First-principles data

* rock-salt ScN in Fm-3m, Fe_Sc: r2SCAN with HSE06 band edges number of unpaired electrons (q = +2) 3, number of unpaired electrons (q = +1) 4, number of unpaired electrons (q = 0) 5
* tetragonal ZrGeO4 in I4_1/a, Al_Ge: r2SCAN with HSE06 band edges number of unpaired electrons (q = +2) 1, number of unpaired electrons (q = 0) 1, number of unpaired electrons (q = -1) 0.00
* inverse spinel MgGa2O4 in Imma, Ce_Mg: r2SCAN with HSE06 band edges (remark: further charges may be stable) number of unpaired electrons (q = +2) 0.00, number of unpaired electrons (q = +1) 1
* orthorhombic NaCuTiS3 in Pnma, F_S, 4c lattice site at (0.09, 0.25, 0.57) in reduced coordinates: r2SCAN with HSE06 band edges number of unpaired electrons (q = +1) 0.00, number of unpaired electrons (q = 0) 1
* monoclinic CdPtGeO5 in C2/c, Pt_Cd: r2SCAN with HSE06 band edges (remark: further charges may be stable) number of unpaired electrons (q = 0) 0.00, number of unpaired electrons (q = -1) 1
* cristobalite-like GeSe2 in I-42d, Ga on Ge's site: r2SCAN+rVV10 with HSE06 band edges number of unpaired electrons (q = +1) 0.00, number of unpaired electrons (q = 0) 1, number of unpaired electrons (q = -1) 0.00
* monoclinic MgZnSe2 in Cm, Se_Zn, Wyckoff position 2a (0.75, 0, 0.25): r2SCAN+rVV10 with HSE06 band edges (remark: further charges may be stable) number of unpaired electrons (q = +2) 0.00, number of unpaired electrons (q = +1) 1, number of unpaired electrons (q = 0) 0.00, number of unpaired electrons (q = -2) 0.00
* tetragonal Hf3SiO8 in I-42m, Nb_Hf, Wyckoff 4d, x = 0, y = 0.5, z = 0.25: r2SCAN with HSE06 band edges number of unpaired electrons (q = +1) 0.00, number of unpaired electrons (q = 0) 1, number of unpaired electrons (q = -1) 2, number of unpaired electrons (q = -3) 0.00
* tetragonal Be2TeSe in I-42d, F_Te: r2SCAN with HSE06 band edges number of unpaired electrons (q = +1) 0.00, number of unpaired electrons (q = 0) 1, number of unpaired electrons (q = -1) 0.00
* BaMg2Bi2 in P-3m1, interstitial Mg: r2SCAN+rVV10 with HSE06 band edges (remark: further charges may be stable) number of unpaired electrons (q = +2) 0.00, number of unpaired electrons (q = +1) 1, number of unpaired electrons (q = 0) 0.00
* sulvanite Cu3VS4, Si_V: r2SCAN with HSE06 band edges number of unpaired electrons (q = 0) 1, number of unpaired electrons (q = -1) 0.00
* 27R-SiC in R3m, B_C, Wyckoff position 3a (0, 0, 0.03): r2SCAN with HSE06 band edges number of unpaired electrons (q = +1) 0.00, number of unpaired electrons (q = 0) 1, number of unpaired electrons (q = -1) 0.00
* orthorhombic Ag2Zr(SeO3)2F2 in Cmce, N_O, Wyckoff site 8f, x = 0, y = 0.24, z = 0.92: r2SCAN with HSE06 band edges number of unpaired electrons (q = 0) 1, number of unpaired electrons (q = -1) 0.00
* KTP-type RbTiO(PO4), Al_Ti, Wyckoff position 4a (0.25, 0.76, 0.82): r2SCAN with HSE06 band edges number of unpaired electrons (q = +1) 0.00, number of unpaired electrons (q = 0) 1, number of unpaired electrons (q = -1) 0.00
* tetragonal Ga4SnSb2Se in I-42m, V_Sb: r2SCAN+rVV10 with HSE06 band edges number of unpaired electrons (q = -1) 0.00, number of unpaired electrons (q = -2) 1, number of unpaired electrons (q = -3) 0.00
* trigonal SrCa2Se3 in P-3m1, V_Sr: r2SCAN+rVV10 with HSE06 band edges number of unpaired electrons (q = -1) 1, number of unpaired electrons (q = -2) 0.00
* triclinic Li2W2O7 in P-1, Li_i: r2SCAN with HSE06 band edges number of unpaired electrons (q = +1) 0.00, number of unpaired electrons (q = 0) 1
* β-NaBH4 in P4_2/nmc, Li_i: r2SCAN with HSE06 band edges (remark: further charges may be stable) number of unpaired electrons (q = +1) 0.00, number of unpaired electrons (q = 0) 1
* B-type Sc2O3 in C2/m, Zr_Sc, 4i position, fractional coordinates 0.14, 0, 0.49: r2SCAN with HSE06 band edges (remark: further charges may be stable) number of unpaired electrons (q = +1) 0.00, number of unpaired electrons (q = 0) 1
* β-TeO3, O_i: r2SCAN with HSE06 band edges number of unpaired electrons (q = +1) 1, number of unpaired electrons (q = 0) 0.00
* alpha-Si3N4, Fe_i: r2SCAN with HSE06 band edges (remark: further charges may be stable) number of unpaired electrons (q = +2) 4, number of unpaired electrons (q = +1) 3, number of unpaired electrons (q = -2) 0.00, number of unpaired electrons (q = -4) 0.00
* triclinic Al17O21N3 in P1, N_O, Wyckoff position 1a (0.15, 0.9, 0.17): r2SCAN with HSE06 band edges (remark: further charges may be stable) number of unpaired electrons (q = 0) 1, number of unpaired electrons (q = -1) 0.00
* monoclinic Ba2Ca(BO3)2 in C2/m, Si_B: r2SCAN with HSE06 band edges number of unpaired electrons (q = +1) 0.00, number of unpaired electrons (q = 0) 1, number of unpaired electrons (q = -1) 0.00
* cubic Ga7AlSb8 in F-43m, V_Sb, Wyck. 16e, frac. coords [0.37, 0.37, 0.37]: r2SCAN+rVV10 with HSE06 band edges (remark: further charges may be stable) number of unpaired electrons (q = +1) 0.00, number of unpaired electrons (q = -2) 1, number of unpaired electrons (q = -3) 0.00
* hexagonal WMoSe2S2 in P-6m2, F_Se: r2SCAN+rVV10 with HSE06 band edges number of unpaired electrons (q = +1) 0.00, number of unpaired electrons (q = 0) 1
* In2Si2O7 in C2/m, F on O's site, site 4i at 0.39 0 0.72: r2SCAN with HSE06 band edges (remark: further charges may be stable) number of unpaired electrons (q = +1) 0.00, number of unpaired electrons (q = 0) 1
* monoclinic Bi2CuSbO6 in P2_1/c, Si_Sb: r2SCAN with HSE06 band edges (remark: further charges may be stable) number of unpaired electrons (q = 0) 1, number of unpaired electrons (q = -1) 0.00
* CdZn3O4 in Pmn21, Ni on Zn's site, site 2a at 0 0.82 0.5: r2SCAN with HSE06 band edges (remark: further charges may be stable) number of unpaired electrons (q = +1) 3, number of unpaired electrons (q = 0) 2
* monoclinic Al4SnSe7 in Pc, Se_Al, Wyckoff position 2a (0, 0.06, 0): r2SCAN+rVV10 with HSE06 band edges number of unpaired electrons (q = +3) 0.00, number of unpaired electrons (q = +2) 1, number of unpaired electrons (q = +1) 0.00, number of unpaired electrons (q = 0) 1, number of unpaired electrons (q = -1) 0.00, number of unpaired electrons (q = -3) 0.00
* SrY2O4 in Fd-3m, Sr vacancy: r2SCAN with HSE06 band edges number of unpaired electrons (q = -2) 0.00
* barytocalcite BaCa(CO3)2, Ca_i: r2SCAN with HSE06 band edges (remark: further charges may be stable) number of unpaired electrons (q = +2) 0.00, number of unpaired electrons (q = +1) 1, number of unpaired electrons (q = 0) 0.00
* BiScO3 in R3c, Fe on Sc's site: r2SCAN with HSE06 band edges (remark: further charges may be stable) number of unpaired electrons (q = +2) 3, number of unpaired electrons (q = 0) 5, number of unpaired electrons (q = -1) 4, number of unpaired electrons (q = -3) 4